DFT results

Formula	Symmetry	System	Theory	r2SCAN molecular adsorption energy of H₂S [eV]
PdGa	P213	(210) surface	DFT (r2SCAN)	-0.53